Calculated properties

With HSE06, we obtain for CdZn3S3Te in P3m1 (at 0.5 GPa) a volumetric change of -0.801 %.
Calculations on CuPt-ordered Ga₂PAs (1 GPa) with r2SCAN yield a volumetric change of -1.212 %.